DFT results

HoFe2Si2 (I4/mmm, #139) was studied in DFT (r2SCAN), where its holmium 5d occupation number per atom equals 2.4, its centroid of the occupied Ho 5d PDOS (E_F = 0) equals -2.96 eV, its iron 3d occupation number per atom equals 6.8, its centroid of the occupied Fe 3d PDOS (E_F = 0) equals -2.78 eV, its silicon 3p occupation number per atom equals 3.2 and its centroid of the occupied Si 3p PDOS (E_F = 0) equals -3.53 eV.
Within DFT (r2SCAN), SrAgInSn2 (I-4m2, #119) is found to have a silver 4d occupation number per atom of 9.8, a centroid of the occupied Ag 4d PDOS (E_F = 0) of -5.17 eV, an indium 5s occupation number per atom of 1.2, a centroid of the occupied In 5s PDOS (E_F = 0) of -6.16 eV, an indium 5p occupation number per atom of 2.2 and a centroid of the occupied In 5p PDOS (E_F = 0) of -4.01 eV.
Within r2SCAN+rVV10, Na3InPa2Te6 (C2/m, #12) is found to have an indium 5s occupation number per atom of 1.8, a mean energy of the filled indium 5s states measured from the valence band edge of -3.28 eV, an indium 5p occupation number per atom of 1.3, a protactinium 6d occupation number per atom of 2.5, a protactinium 5f occupation number per atom of 1.8 and a mean energy of the filled protactinium 5f states measured from the valence band edge of -1.05 eV.
K2NbF7 (P2_1/c, #14) was studied in DFT (r2SCAN), where its potassium 3p occupation number per atom equals 6.0, its mean energy of the filled potassium 3p states measured from the valence band edge equals -8.97 eV, its niobium 4d occupation number per atom equals 2.1, its mean energy of the filled niobium 4d states measured from the valence band edge equals -3.34 eV, its fluorine 2p occupation number per atom equals 5.6 and its mean energy of the filled fluorine 2p states measured from the valence band edge equals -1.58 eV.
TiCuSiAs (P4/nmm, #129) was studied in DFT (r2SCAN), where its titanium 3d occupation number per atom equals 3.0, its centroid of the occupied Ti 3d PDOS (E_F = 0) equals -2.41 eV, its copper 3d occupation number per atom equals 9.7, its centroid of the occupied Cu 3d PDOS (E_F = 0) equals -3.72 eV, its silicon 3p occupation number per atom equals 2.9 and its centroid of the occupied Si 3p PDOS (E_F = 0) equals -4.23 eV.
Within r2SCAN+U, Ba3Co3(TeO6)(PO4)2 (P321, #150) is found to have a tellurium 5s occupation number per atom of 0.7, a mean energy of the filled tellurium 5s states measured from the valence band edge of -9.54 eV, a tellurium 5p occupation number per atom of 1.2, a mean energy of the filled tellurium 5p states measured from the valence band edge of -5.65 eV, an oxygen 2p occupation number per atom of 5.2 and a mean energy of the filled oxygen 2p states measured from the valence band edge of -3.43 eV.
Within DFT (r2SCAN), BaMgGa2 (P2_1/m, #11) is found to have a barium 5p occupation number per atom of 6.0, a centroid of the occupied Ba 5p PDOS (E_F = 0) of -13.77 eV, a gallium 4s occupation number per atom of 1.5, a centroid of the occupied Ga 4s PDOS (E_F = 0) of -5.73 eV, a gallium 4p occupation number per atom of 2.8 and a centroid of the occupied Ga 4p PDOS (E_F = 0) of -1.83 eV.
Within r2SCAN+rVV10, C30H22Co2N4O10 (P-1, #2) is found to have a nitrogen 2p occupation number per atom of 3.4, a mean energy of the filled nitrogen 2p states measured from the valence band edge of -5.22 eV, a hydrogen 1s occupation number per atom of 0.6, a mean energy of the filled hydrogen 1s states measured from the valence band edge of -6.85 eV, a cobalt 3d occupation number per atom of 7.2 and a mean energy of the filled cobalt 3d states measured from the valence band edge of -1.77 eV.
Within DFT (r2SCAN), Ag3ZnGa12 (P4/mmm) is found to have a silver 4d occupation number per atom of 9.7, a centroid of the occupied Ag 4d PDOS (E_F = 0) of -5.30 eV, a zinc 3d occupation number per atom of 10, a centroid of the occupied Zn 3d PDOS (E_F = 0) of -7.71 eV, a gallium 4s occupation number per atom of 1.3 and a centroid of the occupied Ga 4s PDOS (E_F = 0) of -5.48 eV.
Within DFT (r2SCAN), LaPt2P2 (P4/nmm) is found to have a lanthanum 5d occupation number per atom of 2.2, a centroid of the occupied La 5d PDOS (E_F = 0) of -3.44 eV, a lanthanum 4f occupation number per atom of 0.2, a centroid of the occupied La 4f PDOS (E_F = 0) of -2.30 eV, a platinum 5d occupation number per atom of 8.8 and a centroid of the occupied Pt 5d PDOS (E_F = 0) of -4.25 eV.
Tm2Ni3B6 (Cmmm, #65) was studied in DFT (r2SCAN), where its thulium 5d occupation number per atom equals 2.1, its centroid of the occupied Tm 5d PDOS (E_F = 0) equals -3.95 eV, its nickel 3d occupation number per atom equals 8.7, its centroid of the occupied Ni 3d PDOS (E_F = 0) equals -2.70 eV, its boron 2p occupation number per atom equals 2.6 and its centroid of the occupied B 2p PDOS (E_F = 0) equals -4.39 eV.
Fe2O2(TeO3) (P2_1/c, #14) was studied in r2SCAN+U, where its iron 3d occupation number per atom equals 5.6, its mean energy of the filled iron 3d states measured from the valence band edge equals -5.66 eV, its tellurium 5s occupation number per atom equals 1.4, its mean energy of the filled tellurium 5s states measured from the valence band edge equals -8.26 eV, its tellurium 5p occupation number per atom equals 1.9 and its mean energy of the filled tellurium 5p states measured from the valence band edge equals -4.44 eV.
Within r2SCAN+U+rVV10, MoF5 (Pbcm) is found to have a molybdenum 4d occupation number per atom of 3.1, a mean energy of the filled molybdenum 4d states measured from the valence band edge of -5.35 eV, a fluorine 2p occupation number per atom of 5.4 and a mean energy of the filled fluorine 2p states measured from the valence band edge of -4.39 eV.
C4H14Cl2NO8Sm (P2_1, #4) was studied in r2SCAN+rVV10, where its nitrogen 2p occupation number per atom equals 3.9, its mean energy of the filled nitrogen 2p states measured from the valence band edge equals -7.03 eV, its hydrogen 1s occupation number per atom equals 0.5, its mean energy of the filled hydrogen 1s states measured from the valence band edge equals -5.92 eV, its samarium 5d occupation number per atom equals 1.1 and its mean energy of the filled samarium 5d states measured from the valence band edge equals -3.81 eV.
Within r2SCAN+rVV10, Cs3Cd2Br7 (I4/mmm) is found to have a cesium 5p occupation number per atom of 6.0, a mean energy of the filled cesium 5p states measured from the valence band edge of -6.53 eV, a cadmium 4d occupation number per atom of 10, a mean energy of the filled cadmium 4d states measured from the valence band edge of -7.17 eV, a bromine 4p occupation number per atom of 5.7 and a mean energy of the filled bromine 4p states measured from the valence band edge of -1.07 eV.
K3Bi2NpTe6 (C2/m, #12) was studied in r2SCAN+rVV10, where its neptunium 5f occupation number per atom equals 4.2, its mean energy of the filled neptunium 5f states measured from the valence band edge equals -0.35 eV, its tellurium 5s occupation number per atom equals 1.8, its mean energy of the filled tellurium 5s states measured from the valence band edge equals -10.37 eV, its tellurium 5p occupation number per atom equals 4.7 and its mean energy of the filled tellurium 5p states measured from the valence band edge equals -1.89 eV.
Within r2SCAN+rVV10, MgPSe2S (C2/m, #12) is found to have a phosphorus 3p occupation number per atom of 3.0, a selenium 4p occupation number per atom of 4.7, a mean energy of the filled selenium 4p states measured from the valence band edge of -2.09 eV, a sulfur 3p occupation number per atom of 4.8 and a mean energy of the filled sulfur 3p states measured from the valence band edge of -2.69 eV.
Within DFT (r2SCAN), Sc5Cu4In (P4/mmm, #123) is found to have an indium 5p occupation number per atom of 2.6 and a centroid of the occupied In 5p PDOS (E_F = 0) of -2.60 eV.
Rb6H2I3Br (C2/m) was studied in r2SCAN+rVV10, where its bromine 4p occupation number per atom equals 5.8 and its mean energy of the filled bromine 4p states measured from the valence band edge equals -2.18 eV.
Mo5GeB2 (I4/mcm, #140) was studied in DFT (r2SCAN), where its boron 2p occupation number per atom equals 2.4 and its centroid of the occupied B 2p PDOS (E_F = 0) equals -4.43 eV.
CdH10C8O12 (P-1, #2) was studied in r2SCAN+rVV10, where its oxygen 2p occupation number per atom equals 4.8 and its mean energy of the filled oxygen 2p states measured from the valence band edge equals -4.75 eV.
Ni4CuAl (P-1) was studied in DFT (r2SCAN), where its nickel 3d occupation number per atom equals 8.9, its centroid of the occupied Ni 3d PDOS (E_F = 0) equals -1.93 eV, its copper 3d occupation number per atom equals 9.7, its centroid of the occupied Cu 3d PDOS (E_F = 0) equals -3.23 eV, its aluminum 3p occupation number per atom equals 2.6 and its centroid of the occupied Al 3p PDOS (E_F = 0) equals -4.31 eV.
Within DFT (r2SCAN), Sc5Co2IrIn2 (P4/mbm) is found to have a scandium 3d occupation number per atom of 1.9, a centroid of the occupied Sc 3d PDOS (E_F = 0) of -1.95 eV, a cobalt 3d occupation number per atom of 8.0, a centroid of the occupied Co 3d PDOS (E_F = 0) of -1.67 eV, an iridium 5d occupation number per atom of 8.2 and a centroid of the occupied Ir 5d PDOS (E_F = 0) of -2.92 eV.
Y2ScGa (P4/mmm, #123) was studied in DFT (r2SCAN), where its yttrium 4d occupation number per atom equals 2.1, its centroid of the occupied Y 4d PDOS (E_F = 0) equals -1.35 eV, its scandium 3d occupation number per atom equals 1.7, its centroid of the occupied Sc 3d PDOS (E_F = 0) equals -0.81 eV, its gallium 4s occupation number per atom equals 1.2 and its centroid of the occupied Ga 4s PDOS (E_F = 0) equals -6.25 eV.